Computed values

Crystal & Space group & Case & Functional & Result \\
\hline
rock-salt PbTe & #225 & Te diffusion via vacancies, ion charge: -2, path: the easiest & r2SCAN+rVV10 on a learned potential's paths & barrier height for migration 1.62 eV \\
Fr2MnI6 & #225 & - & r2SCAN+U+rVV10 & Vzz(Fr) 0.00 ×10²¹ V/m²; Vzz(Mn) 0.00 ×10²¹ V/m²; Vzz(I) 48.8 ×10²¹ V/m²; asymmetry parameter of the electric field gradient at I 0.00; abs(CQ) for I 812 MHz; highest I NQR frequency 244 MHz \\
zinc-blende CdS & #216 & native S interstitial, in the growth that favours it most & r2SCAN with HSE06 band edges & E_form at the VBM (q = +3) 1.12 eV; E_form at the VBM (q = +2) 0.73 eV; E_form at the VBM (q = +1) 0.94 eV; E_form at the VBM (q = 0) 1.61 eV \\
MgAu2In & #6 & - & r2SCAN & density of states at the Fermi level with spin-orbit coupling 0.32 per eV per atom \\
BaPb3Cl8 & #139 & - & r2SCAN shifted to the HSE06 gap + spin-orbit coupling & refractive index n (λ → ∞) 2.02; high-frequency relative permittivity 4.08; index of refraction at 589 nm 2.09; optical birefringence (λ → ∞) 0.001; birefringence (λ = 589 nm) 0.001; Abbe number (νd) 20 \\
Cs2HoTmO4 & P-3m1 & - & r2SCAN & DOS effective mass md* of the conduction band 1.2 m_e; conduction band effective density of states Nc at 300 K 3.2e+19 per cm³; splitting between the lowest and second-lowest conduction bands 0.31 eV \\
Mg2SeS & R-3m & - & r2SCAN, harmonic & frequency of the lowest-lying optic mode at the Brillouin-zone centre (r²SCAN, imaginary taken as negative) 137 1/cm; highest Γ-point phonon frequency without LO-TO splitting (r2SCAN) 349 1/cm; r2SCAN frequency of the softest cell-doubling mode (imaginary shown as negative) 79 1/cm; largest imaginary phonon frequency (r2SCAN, given as negative, 0 if none) 0 1/cm; upper limit of the r2SCAN phonon spectrum 374 1/cm; phonon DOS centroid (r2SCAN) 195 1/cm \\
delafossite CuGaO2 & - & - & r2SCAN & electron eff. mass (ab plane) 0.57 m_e; electron effective mass me* along the c direction 0.40 m_e \\